Simulation summary

Task: estimate the DFT (r2SCAN) result for Ba8RhPd2Ag in P2/m.
Answer: bulk modulus B 18 GPa

Task: estimate the PET-OMat-S (machine-learned potential) result for tetragonal Hg2PdTi in P4/mmm (remark: not the ground state).
Answer: bulk modulus B 108 GPa